Simulation summary

compound & symmetry & system & method & remark & net magnetization [Bohr magnetons per atom] \\
\hline
bcc Mo & - & - & MS2 & - & 0.00 \\
Mo-Pt compound MoPt$_3$ & Pm-3m, No. 221 & lattice parameters set to CrPt$_3$ values & r²SCAN+SOC & - & 0.50 \\
V-Co-Ga compound V$_2$Co$_3$Ga$_3$ & Immm, No. 71 & - & DFT (LDA) & the magnetic order is undecided & 0.01 \\
Ge1 O4 W1 & Cmmm, No. 65 & - & r²SCAN+U & - & 0.00 \\